Computed values

| formula | symmetry | theory | reflectivity for light of wavelength 450 nm [%] | reflectivity for light of wavelength 550 nm [%] | reflectivity for light of wavelength 633 nm [%] | reflectivity for light of wavelength 650 nm [%] |
|---|---|---|---|---|---|---|
| Pu3Sb | Pm-3m | r2SCAN+rVV10 | 48 | 53 | 56 | 58 |